Simulation summary

r2SCAN predicts that trisodium antimonate [P2/c] (at 600 K) has a median mean free path (MFP) of heat-conducting phonons of 7.1 nm, a median group speed of heat-conducting phonon modes of 3.4 km s⁻¹ and a median lifetime of heat-carrying phonons of 2.1 ps.
r2SCAN+U gives scandium molybdenum oxide (Sc$_3$MoO$_6$) [R-3] a mean force-constant self-term for Sc of 248 N/m, a mean force-constant self-term for Mo of 400 N/m and a mean force-constant self-term for O of 197 N/m.